First-principles data

[r2SCAN meta-GGA] ZnAuCu2 [Pmm2, no. 25]: ρλ along the worst axis = 8.52 ×10⁻¹⁶ Ω m²